## tetragonal La-In-Ga compound La<sub>9</sub>In<sub>2</sub>Ga (P4/mmm)
r2SCAN meta-GGA results
magnetisation μ<sub>0M</sub>: 0.063 T
spin polarization at E<sub>F</sub>: 13 %

## cubic beryllium cadmium telluride BeCd<sub>3</sub>Te<sub>4</sub> (P-43m), point defect S<sub>Te</sub>, 1 in 16
TASK results
calculated widest gap in the density of states around E<sub>F</sub>: 2.372 eV
calculated gap between the highest occupied and lowest unoccupied levels: 2.372 eV

## L10 PtZn
r2SCAN meta-GGA results
interband imaginary permittivity ε″ at 3 eV: 9.7
interband imaginary permittivity ε″ at 5 eV: 6.2

## monoclinic Mn-Au-Ag compound MnAu<sub>6</sub>Ag<sub>2</sub> (C2/m), +2.4% biaxial strain in the (100) plane
r2SCAN meta-GGA results
cell parameter a: 9.014 angstrom
unit-cell edge length b: 4.147 angstrom
unit cell dimension c: 8.965 angstrom
density: 15.23 g cm⁻³
avg. NN distance r<sub>NN</sub>: 2.831 angstrom
shortest Ag nearest-neighbour distance: 2.831 angstrom